Computed values

## triclinic As8O11 in P1, triclinic
r²SCAN results
ΔEf: -1.2 eV/atom

## orthorhombic intermetallic RuOs3Al8 in Immm, orthorhombic
PET-OMAD-S (machine-learned potential) results
ΔEf: -0.5 eV/atom